DFT results

We ran r2SCAN meta-GGA on orthorhombic MgCa2 (space group Cmcm, #63) and found that its interband ε2 (0.5 eV) is 65, its interband ε2 (0.75 eV) is 37, its interband ε2 (1 eV) is 21, its interband ε2 (1.25 eV) is 12, its interband ε2 (1.5 eV) is 8.4 and its interband ε2 (2 eV) is 7.8. We ran r²SCAN+rVV10 with HSE06 band edges on As on Ge's site in K2GeAs2 (space group Ibam) and found that its zero phonon line (electron capture at charge +1) is 0.98 eV, its relaxation energy (electron capture at charge +1) is 0.32 eV, its mean phonon energy (electron capture at charge +1) is 23 meV, its lower bound on the Huang Rhys factor (electron capture at charge +1) is 14.2, its classical barrier to nonradiative capture (electron capture at charge +1) is 0.34 eV and its emission peak if radiative (electron capture at charge +1) is 0.66 eV. We ran r2SCAN meta-GGA on the (0 0 1) facet of monoclinic GaLiAs2O7 (space group C2, #5) (top layer a half-occupied layer of LiGa, then O) and found that its surface energy is 0.97 J/m2. When monoclinic SrBa2Ge12O27 (space group C2, #5) is calculated with r2SCAN meta-GGA, the elastic constant (C11) is 152 GPa, the elastic constant (C12) is 68.9 GPa, the elastic constant (C13) is 65.8 GPa, the elastic constant (C22) is 153 GPa, the elastic constant (C23) is 64.2 GPa and the elastic constant (C33) is 191 GPa.